Computed values

[r2SCAN] GaAl5N6 [Amm2], neutral vacant gallium site, 48 atoms/cell: calculated widest DOS gap near the Fermi level EF = 3.705 eV, calculated occupied-unoccupied gap = 0.000 eV